According to r2SCAN, nitratine (NaNO3) has a vib. free energy (50 K) of 94 meV/atom, a vib. free energy (100 K) of 92 meV/atom, a vib. free energy (200 K) of 80 meV/atom, a vib. free energy (298 K) of 61 meV/atom, a vib. free energy (600 K) of -29 meV/atom and a vib. free energy (1000 K) of -198 meV/atom.
According to r2SCAN, B2 Fe5 P1 in I4/mcm (remark: metallic, and in good metals electrons carry most of the heat) has a carrier thermal conductivity LσT at 300 K calculated with PBEsol of 12 W/(m K), a Pugh's ductility index (B/G) of 1.66, a longitudinal wave speed c_L of 7.20 km/s, a sound velocity v_T (shear mode) of 4.16 km/s, a v_m of 4.62 km/s, a Debye temperature of 645 K and a minimum lattice thermal conductivity of 1.9 W/(m K).
According to r2SCAN, the In vacancy in amorphous In40O60 (mean over sites, Fermi level at the valence band's top, against tetragonal In) (remark: the same calculation in HSE06 failed its lab check; a learned potential made the glass) has a formation energy in charge state -1 of 7.09 eV, a formation energy in charge state -2 of 8.32 eV and a formation energy in charge state -3 of 9.10 eV.
At the BEEF-vdW level, Au2 Cd1 Cu1 Sc2 in I4/mmm shows a lowest optical-branch frequency at the BZ center (negative for an imaginary mode) of 38.73 1/cm.
According to r²SCAN+rVV10 with HSE06 band edges, Ba at the Cs position in Cl8 Cs1 H2 Sb1 in P-1 (μ_i fixed by the host's decomposition phases) (remark: further charges may be stable) has a formation energy for E_F in the middle of the band gap of 0.02 eV.
At the B1WC level, the neutral C vacancy (site 1 of 3) in C2 Ge1 Si2 Sn1 in P1 (24-atom supercell) (remark: doubtful) shows a calculated largest gap near E_F of 0.313 eV and a calculated occupied-unoccupied gap of 0.313 eV.
At the r2SCAN level, Co1 Cu2 Sc8(100) surface in C2/m (terminated by Sc over Cu) shows a μ_loc (topmost Co atoms) of 0.56 Bohr magnetons.
According to r²SCAN+rVV10, Cd2SnSiAs4 in I-4 has a Pugh's ductility index (B/G) of 2.18, a longitudinal wave speed c_L of 4.36 km/s, a sound velocity v_T (shear mode) of 2.32 km/s, a v_m of 2.60 km/s, a Debye temperature of 262 K and a minimum lattice thermal conductivity of 0.57 W/(m K).
According to HSE06, the Ti vacancy paired with F at the O position in anatase (TiO2) (remark: shallow levels aren't counted) has a q_min (most negative stable charge) of -3 e.
At the r²SCAN with HSE06 band edges level, the O vacancy in fergusonite YTaO4 in C2/c (8f site at (0.24, 0.47, 0.21), most favorable growth conditions for the defect) shows an E_form at the VBM (q = +2) of -5.58 eV, an E_form at the VBM (q = +1) of -2.14 eV, an E_form at the VBM (q = 0) of 1.71 eV, an E_form at the VBM (q = -1) of 6.83 eV and an E_form at the VBM (q = -2) of 12.43 eV.
According to PBE0, Ca at the Sn position in tetragonal rutile SnO2 (remark: the host may rearrange around Ca_Sn(+2)) has a (2+/+) charge transition level above the VBM of 0.50 eV.
According to r²SCAN+rVV10 with HSE06 band edges, CaH2(001) on InP(100) has an E_v(film) - E_v(substrate) of -1.66 eV and an E_c(film) - E_c(substrate) of 1.09 eV.